| crystal | symmetry | system | method | result |
|---|---|---|---|---|
| Sr3Pt3In | C2/m, #12 | - | r2SCAN | N(E_F) 0.36 per eV per atom |
| Sr2AlGeP | P21/m | - | r²SCAN+rVV10 | bulk modulus divided by modulus of rigidity 1.67; v_l 4.44 km/s; v_t 2.56 km/s; average speed of sound 2.85 km/s; Debye temperature 278 K; κ_L,min 0.57 W/m-K |
| MgO | Fm-3m, #225 | substitutional Mn impurity at the Mg site | r²SCAN with HSE06 band edges | zero-phonon transition energy for electron capture by the q = +1 defect 3.58 eV; Franck–Condon shift for electron capture at charge +1 1.59 eV; average phonon energy for electron capture in charge state +1 73 meV; lower bound on the electron–phonon coupling strength (Huang–Rhys S) for electron capture at defect charge +1 21.7; classical ΔE_b for nonradiative electron capture at charge +1 0.63 eV; peak emission energy E_em for electron capture at charge +1 (if radiative) 1.99 eV |
| TmCuGe | P63/mmc | - | HSE06 | intrinsic Seebeck coefficient along the a axis at 300 K -13 uV/K; intrinsic Seebeck coefficient along the a axis at 600 K -25 uV/K; intrinsic Seebeck coefficient along the a axis at 900 K -32 uV/K; Seebeck coefficient S_c of the undoped material at 300 K 3 uV/K; Seebeck coefficient S_c of the undoped material at 600 K 2 uV/K; Seebeck coefficient S_c of the undoped material at 900 K -8 uV/K |